Calculated properties

monoclinic OsInSr2O6 in P2_1/c | r2SCAN | average volume per atom 13.1 Å3/atom